MgCoNi (Amm2) | r²SCAN | ferromagnetic stabilization energy at fixed geometry 23.2 meV per magnetic atom | change in E_AFM − EFM per 1% volume expansion 0.32 meV per magnetic atom | ferromagnetic moment size normalised to that in the antiparallel configuration 1.09 | volume expansion with ferromagnetically aligned spins relative to antiferromagnetically aligned spins 0.10 %